First-principles data

Within r²SCAN-L, NbS (niobium(II) sulfide) (space group P6̄m2, hexagonal) is found to have a cell volume V (Z = 1) of 31.46 Å³.